When K3La2CeSe6 (C2/m) is calculated with hybrid DFT (HSE06), the calculated E$_g$ is 2.98 eV. We ran hybrid DFT (HSE06) on Tl$_2$VCl$_5$F (#107) and found that its calculated E$_g$ is 1.99 eV. When Ba5Zn6 (P-6m2) is calculated with TPSS, the calculated E$_g$ is 0.00 eV. When CoSb$_3$(PO$_4$)$_6$ (#1) is calculated with hybrid DFT (HSE06), the calculated E$_g$ is 3.48 eV.